First-principles data

With r2SCAN+rVV10 with HSE06 band edges, we obtain for a BeO(0001)A/rhombohedral LaAlO₃(101̄1) stack, coincidence cell 2 a valence-band edge of BeO above that of LaAlO₃ of -3.88 eV and a conduction-band edge of BeO above that of LaAlO₃ of 0.472 eV.
With r2SCAN+rVV10 with HSE06 band edges, we obtain for R-3m KBiS2(11-20) on P212121 Ag2SiO3(001) a valence-band edge of KBiS₂ above that of Ag₂SiO₃ of -0.22 eV.
With r2SCAN+rVV10 with HSE06 band edges, we obtain for a BeTe(110)/AlInN₂(100) [wurtzite (11-20)] stack a valence-band edge of BeTe above that of AlInN₂ of 0.85 eV and a conduction-band edge of BeTe above that of AlInN₂ of 0.72 eV.
Calculations on a RuS₂(100)/BaSnO₃(100) stack with r2SCAN+rVV10 with HSE06 band edges yield a valence-band edge of RuS₂ above that of BaSnO₃ of 0.197 eV and a conduction-band edge of RuS₂ above that of BaSnO₃ of -0.639 eV.
Calculations on a monoclinic BiVO₄(010)/CaSO₄(010) stack with r2SCAN+rVV10 with HSE06 band edges yield a valence-band edge of BiVO₄ above that of CaSO₄ of 0.730 eV and a conduction-band edge of BiVO₄ above that of CaSO₄ of -4.35 eV.
Calculations on a ScNiBi(110)/TiO₂(100) [P4₂/mnm] stack with r2SCAN+rVV10 with HSE06 band edges yield a valence-band edge of ScNiBi above that of TiO₂ of 3.14 eV and a conduction-band edge of ScNiBi above that of TiO₂ of -0.0287 eV.
Calculations on a rhombohedral Al₂O₃(011̄2)/K₂SnCl₆(100) stack with r2SCAN+rVV10 with HSE06 band edges yield a valence-band edge of Al₂O₃ above that of K₂SnCl₆ of 1.69 eV and a conduction-band edge of Al₂O₃ above that of K₂SnCl₆ of 6.19 eV.
With r2SCAN+rVV10 with HSE06 band edges, we obtain for Pnnm OsSb2(110) on Fd-3m Ge(110) a valence-band edge of OsSb₂ above that of Ge of -0.963 eV and a conduction-band edge of OsSb₂ above that of Ge of -0.749 eV.
When the interface of LaAlO3 with Si is measured, the conduction band offset is 2.4 eV (LaAlO3's edge is the higher). When the interface of Si with LaAlO3 is measured, the valence band offset is 3.1 eV (Si's edge is the higher, film). With r2SCAN+rVV10 with HSE06 band edges, we obtain for a cubic LaAlO₃(110)/Si(110) stack a valence-band edge of LaAlO₃ above that of Si of -4.34 eV and a conduction-band edge of LaAlO₃ above that of Si of -0.587 eV.
With r2SCAN+rVV10 with HSE06 band edges, we obtain for Fm-3m K2Se(110) on Ibam Ba2ZnBi2(011) a valence-band edge of K₂Se above that of Ba₂ZnBi₂ of -2.78 eV and a conduction-band edge of K₂Se above that of Ba₂ZnBi₂ of 0.15 eV.
Calculations on a LaGaO₃(001)/La₂Hf₂O₇(110) stack with r2SCAN+rVV10 with HSE06 band edges yield a valence-band edge of LaGaO₃ above that of La₂Hf₂O₇ of -0.30 eV and a conduction-band edge of LaGaO₃ above that of La₂Hf₂O₇ of -0.70 eV.
Calculations on a hexagonal CdS(112̄0)/ZnAl₂S₄(100) stack with r2SCAN+rVV10 with HSE06 band edges yield a valence-band edge of CdS above that of ZnAl₂S₄ of -0.0952 eV and a conduction-band edge of CdS above that of ZnAl₂S₄ of -1.32 eV.
With r2SCAN+rVV10 with HSE06 band edges, we obtain for a SiO₂(101) [P4₁2₁2]/CaBr₂(110) stack a valence-band edge of SiO₂ above that of CaBr₂ of -1.53 eV and a conduction-band edge of SiO₂ above that of CaBr₂ of 0.14 eV.
With r2SCAN+rVV10 with HSE06 band edges, we obtain for a Si₂N₂O(110)/rhombohedral Ga₂O₃(011̄2) stack a valence-band edge of Si₂N₂O above that of Ga₂O₃ of 1.02 eV and a conduction-band edge of Si₂N₂O above that of Ga₂O₃ of 3.04 eV.
With r2SCAN+rVV10 with HSE06 band edges, we obtain for an AlP(110)/Ge(110) stack a valence-band edge of AlP above that of Ge of -1.96 eV and a conduction-band edge of AlP above that of Ge of -0.37 eV.
With r2SCAN+rVV10 with HSE06 band edges, we obtain for a Na₂PtO₂(001)/LaCrO₃(100) stack a valence-band edge of Na₂PtO₂ above that of LaCrO₃ of 0.624 eV and a conduction-band edge of Na₂PtO₂ above that of LaCrO₃ of -0.595 eV.